First-principles data

La₄Au₂O (lanthanum gold oxide) (Cmce); r2SCAN; states at Fermi level with spin-orbit coupling 0.90 per eV per atom
Hf₂TcIn intermetallic (Fm3̄m); r2SCAN; bulk modulus 155 GPa